Computed values

With r²SCAN + SOC, we obtain for Sc4Co3Zn (P4/mmm, No. 123) a μ₀M_spin of 0.14 T. With DFT (r2SCAN), we obtain for K3Y(BO3)2 (Pnnm, No. 58) (at 300 kelvin) a b-direction phonon thermal conductivity k_ph of 1.2 W/m-K. Calculations on ScCoRuSi2 (I-4m2, No. 119) with DFT (r2SCAN) yield a plasma energy of 4.80 eV, a v_F,rms of 5.88 ×10⁵ m/s, a ρλ of 12.7 ×10⁻¹⁶ Ω m², a lowest Drude plasma frequency of 4.16 eV, a maximum plasma frequency of 5.86 eV and a ρ_0λ along the best axis of 8.79 ×10⁻¹⁶ Ω m². With r²SCAN+rVV10, we obtain for BaSr8As6 (R-3, No. 148) a Ba 5p PDOS per atom integrated over occupied states of 6.0, a barycentre of the filled part of the Ba 5p band referenced to the valence band edge E_v of -13.50 eV, an As 4s PDOS per atom integrated over occupied states of 1.8, a barycentre of the filled part of the As 4s band referenced to the valence band edge E_v of -9.30 eV, an As 4p PDOS per atom integrated over occupied states of 5.0 and a barycentre of the filled part of the As 4p band referenced to the valence band edge E_v of -1.27 eV. Calculations on Ba2SnIn (Cm, No. 8) (-4.5% [100] uniaxial strain, lateral dimensions fixed) with DFT (PBEsol) (remark: doubtful: it relaxed to a cell whose proportions differ from the given one's by over 8%) yield a theoretical band-gap energy of 0.0 eV. Calculations on chalcopyrite BeCN2 (I-42d) with hybrid DFT (HSE06) yield a c33 of 616.3 GPa, a c44 of 413.8 GPa, a ν (Hill average) of 0.149, a polycrystalline longitudinal sound velocity of 15.11 km/s, an aggregate shear-wave velocity V_S of 9.708 km/s and a Debye temperature from elastic constants of 1744 K. With rev-vdW-DF2, we obtain for Y2PdAg (P4/mmm, No. 123) a density of states within about 0.2 eV of the Fermi energy of 0.788 states/eV per atom. Calculations on MgMnZn6 (Pmm2, No. 25) with DFT (r2SCAN) yield a shear modulus of 37.2 GPa, an E-modulus of 96.6 GPa, a Poisson's ratio ν of 0.30, a ρ of 6.60 g/cc, a B of 78.1 GPa and a universal anisotropy of 1.0. With DFT (r2SCAN), we obtain for a disordered solid solution of GdxBi1−xVO4 (x = 0.125) (I41/amd, No. 141) a ⟨d_NN(Gd–O)⟩ of 2.41 Å and a ⟨d_NN(Bi–O)⟩ of 2.45 Å. Calculations on ThCo3Si2 (P6/mmm, No. 191) with DFT (r2SCAN) (remark: the magnetic order is undecided) yield a net magnetization of 0.0 Bohr magnetons per atom. Calculations on Ca2LaZn9 (R-3m) with DFT (r2SCAN) yield a bulk modulus B of 66 GPa. Calculations on ZnInON (Pmc21) with DFT (r2SCAN) yield a B/G of 3.01, a P-wave velocity V_P of 5.55 km/s, a transverse sound velocity of 2.66 km/s, an average elastic wave velocity v_m of 2.99 km/s, a Debye temperature (Θ_D) of 373 K and a glass limit of κ_lat of 1.1 W/m-K. Calculations on Ti3O3N2 (Cm, No. 8) with DFT (r2SCAN) yield a theoretical band-gap energy of 2.0 eV. Calculations on V6MoFe (Pm-3, No. 200) with DFT (PBEsol) yield an average volume per atom of 13 A^3/atom. With r²SCAN+rVV10, we obtain for Cd4SeS3 (P-43m, No. 215) a ρ of 5.02 g/cc, a formation energy with respect to competing phases of 6 meV/atom and a cohesive energy (E_coh) of 2.91 eV per atom. Calculations on Hf5ZrIn6 (Cmmm, No. 65) with DFT (r2SCAN) yield a 5d-projected local density of states at the Fermi level per eV per hafnium atom of 0.84, a 4d-projected local density of states at the Fermi level per eV per zirconium atom of 0.90, a 5s-projected local density of states at the Fermi level per eV per indium atom of 0.024 and a 5p-projected local density of states at the Fermi level per eV per indium atom of 0.17. Calculations on C15 CaPd2 (Fd-3m) with DFT (r2SCAN) yield a phonon frequency ω of the mode with the highest Raman intensity of 200 cm^-1. With DFT (r2SCAN), we obtain for Ag7Ge (Fm-3m, No. 225) a volume-normalised absorption cross-section of a small spherical particle in water over 400–700 nm of 25 μm²/μm³ and a volume-normalised absorption cross-section of a small spherical particle in water over 700–1350 nm of 2.0 μm²/μm³. With DFT (r2SCAN), we obtain for HfTi2Mn (Immm, No. 71) a principal component of the electric field gradient at the hafnium site of -16.3 ×10²¹ V/m², a quadrupole asymmetry parameter for hafnium of 0.20, a magnitude of C_Q(Hf) of 1330 MHz, a frequency of the uppermost Hf NQR line of 284 MHz, a principal component of the electric field gradient at the titanium site of 3.25 ×10²¹ V/m² and a quadrupole asymmetry parameter for titanium of 0.06. With hybrid DFT (HSE06), we obtain for SrMn2Bi2 (P-3m1) (on the lattice of CaMn2Bi2) a lowest zone-center optical phonon frequency (negative if imaginary) of 52.30 cm^-1. Calculations on a film of tetragonal VNi3(001) on tetragonal ZrAl3(001) with r²SCAN+rVV10 yield a work of separation (WoS) of 4.63 J/m², a closest atomic contact across the interface of 2.34 Å and a work function difference (VNi3 minus ZrAl3) of 0.31 eV. Calculations on Nb14VMo (P4/mmm, No. 123) with DFT (r2SCAN) yield a minimum niobium–molybdenum bond distance d_min of 2.82 Å, a minimum Nb–Nb interatomic distance of 2.82 Å and a minimum niobium–vanadium bond distance d_min of 2.83 Å. Calculations on ZnMnP2O7 (P-1, No. 2) with r²SCAN+U yield an AFM–PM transition temperature T_N of 3.9 K, a magnetic ordering temperature in the mean-field approximation of 7.1 K, a paramagnetic Curie temperature θ_p of -9.3 K, a bandwidth of the spin-wave dispersion of 0.79 meV, a maximum magnon velocity of 0.47 km/s and a spin-wave velocity along the slowest direction of 0.11 km/s. With r²SCAN+rVV10, we obtain for InAsS (P21/m, No. 11) (remark: without LO-TO splitting) a maximum zone-center phonon frequency (no LO-TO splitting) of 290 cm^-1.